r²SCAN gives the (001) surface of Hf3ZrGa2 (space group Fmm2) (ending in Zr over 2 Ga) a vacuum work function of 3.27 eV.
r²SCAN gives F6GeScTl (space group P312, trigonal) a lowest zone-centre optic mode frequency (negative when imaginary) of -126.0 cm^-1, a mean electronic dielectric constant ε∞ of 2.634, an isotropically averaged refractive index n(λ → ∞) of 1.623 and a refractive index difference ne − no of -0.081.
r²SCAN predicts that CrScW4 (space group Cm, monoclinic) (at 6 GPa) has a calculated band gap Eg of 0.00 eV.
PBEsol, harmonic gives beta-W-type InNb3 a lowest Γ-point optical phonon frequency (PBEsol, negative if imaginary) of 72 cm^-1, a highest Γ-point phonon frequency without LO-TO splitting (PBEsol) of 199 cm^-1, a minimum phonon wavenumber over wave vectors that double the unit cell (DFT-PBEsol, negative when imaginary) of -51 cm^-1, a GGA-PBEsol frequency of the leading phonon instability (negative, 0 if absent) of -51 cm^-1 and a maximum phonon frequency (PBEsol) of 201 cm^-1.
r²SCAN gives GeO5SnSr (space group C2/c, monoclinic) a vibrational frequency with the highest IR intensity of 726 cm^-1, an integrated intensity of the strongest infrared absorption band of 825 km/mol, a combined IR intensity of all vibrational modes of 5108 km/mol and a highest polar longitudinal optical phonon frequency of 841 cm^-1.
r²SCAN predicts that F6HfK2 (space group C2/c, monoclinic) has an average K Bader charge of 0.90 e, an average Hf Bader charge of 2.92 e and an average F Bader charge of -0.79 e.
r2SCAN+rVV10 with HSE06 band edges predicts that the Ga_{i} defect in GaS3Y (space group Ama2, orthorhombic) (in the growth that favours it most) (remark: further charges may be stable) has a defect formation energy at the valence band maximum (q = +3) of -2.50 eV, a defect formation energy at the valence band maximum (q = +2) of -1.61 eV and a defect formation energy at the valence band maximum (q = +1) of -0.93 eV.
r²SCAN gives CuMnSb2 (space group P-3m1, trigonal) an ε″ (interband, 3 eV) of 10 and an ε″ (interband, 5 eV) of 7.3.